DFT results

Negative charge carriers (e⁻) in MgSr₂Sb₂ [Cmc2₁] was studied in r2SCAN with spin–orbit coupling, where its maximum S²σ/τ at 300 K equals 4.4 ×10¹⁰ W/(m K² s), its maximum S²σ/τ at 600 K equals 13 ×10¹⁰ W/(m K² s) and its maximum S²σ/τ at 900 K equals 23 ×10¹⁰ W/(m K² s).